Calculations on tetragonal intermetallic Co4CuIn3 [#123] with PET-OMat-S (machine-learned potential) yield a unit-cell volume of 114.8 Å³ and a number of formula units Z of 1.

With DFT-r2SCAN, we obtain for K2CuP [Cmcm] a unit-cell volume of 416.3 Å³ and a number of formula units Z of 4.

Calculations on C15H18O5 [P21] with r2SCAN+rVV10 yield a unit-cell volume of 652.1 Å³ and a number of formula units Z of 2.

With optB86b-vdW, we obtain for 3R-ZrCl2 a unit-cell volume (hexagonal axes, 9 atoms) of 191.8 Å³.

With DFT-HSE06, we obtain for tetragonal barium magnesium rhodium nitride BaMgRh2N2 [#123] a unit-cell volume of 109.2 Å³ and a number of atoms in the cell of 6.

With DFT-r2SCAN, we obtain for trigonal barium neptunium zirconium oxide Ba3NpZr2O9 [#164] a unit-cell volume of 235.2 Å³, a number of formula units Z of 1 and a volume per atom of 15.68 Å³.

With AM05, we obtain for Mg6La4CuAg [Fmm2] a unit-cell volume (48 atoms) of 1229 Å³.

With PBE+U, we obtain for hexagonal strontium europium zinc silicide Sr2Eu2Zn3Si5 [#187] a unit-cell volume of 283.4 Å³ and a number of atoms in the cell of 12.

With vdW-DF2, we obtain for Ga4InN5 [Immm] a unit-cell volume (20 atoms) of 225.5 Å³.

With PET-OMat-S (machine-learned potential), we obtain for monoclinic intermetallic NiRhCu8 [#10] a unit-cell volume of 119.6 Å³ and a number of atoms in the cell of 10.

With r2SCAN+rVV10, we obtain for rhombohedral yttrium hafnium nitride YHfN2 [#166] a unit-cell volume (hexagonal axes) of 153.5 Å³ and a number of atoms in the cell of 12.

With DFT-r2SCAN, we obtain for cubic iron silicide FeSi64 [#215] a unit-cell volume (Z = 1) of 1292 Å³.

Calculations on Sr2Ag2ZrSe3S2 [C2/m] with SevenNet-0+D3(BJ) (machine-learned potential) yield a unit-cell volume of 471.4 Å³ and a number of formula units Z of 2.

Calculations on monoclinic GeSi2O6 [#5] with DFT (LDA) yield a unit-cell volume (Z = 2) of 217.8 Å³.

With PET-OMat-S (machine-learned potential), we obtain for orthorhombic iron cobalt manganese boride Fe4Co3MnB4 [#38] a unit-cell volume (Z = 2) of 215.4 Å³.

Calculations on orthorhombic intermetallic Fe6CrMo2Mn3 [#71] with DFT-r2SCAN (remark: doubtful) yield a unit-cell volume (Z = 2) of 298.9 Å³.

Calculations on orthorhombic intermetallic Nd2Mn3Ga9 [#63] with DFT-PBE yield a unit-cell volume of 986.7 Å³ and a number of formula units Z of 4.

With DFT-PBEsol, we obtain for fluorite-type PbO2 a unit-cell volume (12 atoms) of 151.3 Å³.

With DFT-PBE, we obtain for trigonal CaLaIO6 [#163] a unit-cell volume (Z = 2) of 272.5 Å³.

With DFT-PBE, we obtain for half-Heusler LiMgSb [F-43m] a unit-cell volume (Z = 4) of 295.8 Å³.

With HSE06+D3, we obtain for L21 Co2TiAl a unit-cell volume (Z = 4) of 192.6 Å³ and a volume per atom of 12.04 Å³.

Calculations on hexagonal La3AgSiS7 [#173] with PET-OMat-S (machine-learned potential) yield a unit-cell volume of 556.5 Å³ and a number of atoms in the cell of 24.

Calculations on delta-ZrH2 [Fm-3m] with DFT-r2SCAN yield a unit-cell volume of 110.5 Å³ and a number of formula units Z of 4.

With PET-OMAD-S (machine-learned potential), we obtain for trigonal scandium titanium nitride Sc2TiN3 [#164] a unit-cell volume (Z = 1) of 62.46 Å³.

With DFT-r2SCAN, we obtain for orthorhombic intermetallic TaNi3 [#59] a unit-cell volume (8 atoms) of 96.40 Å³ and a volume per atom of 12.05 Å³.

With DFT-r2SCAN, we obtain for CaBrCl [P4/nmm] a unit-cell volume of 185.6 Å³, a number of formula units Z of 2 and a volume per atom of 30.94 Å³.

Calculations on monoclinic LaMn2AsN2 [#11] with DFT-r2SCAN yield a unit-cell volume (Z = 2) of 187.6 Å³.

Calculations on YGe2TaO8 [I-4m2] with vdW-DF-cx yield a unit-cell volume (Z = 2) of 289.9 Å³ and a volume per atom of 12.08 Å³.

With DFT-r2SCAN, we obtain for tetragonal scandium zirconium nitride Sc2ZrN3 [#129] a unit-cell volume of 139.2 Å³, a number of atoms in the cell of 12 and a volume per atom of 11.60 Å³.

With PET-MAD-S 1.6 (machine-learned potential), we obtain for rhombohedral Zr2Pt2GeSn [#160] a unit-cell volume (hexagonal axes) of 371.6 Å³, a number of formula units Z of 3 and a volume per atom of 20.64 Å³.

Calculations on K5AuP2 [R-3m] with DFT-PBEsol yield a unit-cell volume (hexagonal axes) of 705.7 Å³ and a number of atoms in the cell of 24.

Calculations on orthorhombic intermetallic Co3Au3InSn [#25] with DFT-PBEsol yield a unit-cell volume of 134.8 Å³, a number of atoms in the cell of 8 and a volume per atom of 16.85 Å³.